DFT results

Ga2Mg3O4 (Pm, No. 6); r2SCAN; conventional cell volume: 801.4 Å³; number of atoms in the cell: 72